DFT results

Compound & Symmetry & Method & Result \\
\hline
InAl2NP2 & I-4m2 & PBEsol & elastic stiffness c13 77.45 GPa; elastic stiffness c33 106.7 GPa; elastic stiffness c44 50.97 GPa; VRH Poisson's ratio 0.305; empirically predicted hardness H$_V$ 6.650 GPa; polycrystalline longitudinal elastic wave velocity v$_l$ 6.386 km/s \\
Ag$_3$NbSe$_3$Te & R3m, rhombohedral & PBEsol & elastic stiffness c13 19.22 GPa; elastic stiffness c33 32.60 GPa; elastic stiffness c44 16.39 GPa; VRH Poisson's ratio 0.290; polycrystalline longitudinal elastic wave velocity v$_l$ 2.737 km/s; shear sound speed (polycrystalline) 1.490 km/s \\